When Ba6Co7F26 (space group Cm) is calculated with r2SCAN+U, the magnetisation is 0.063 T.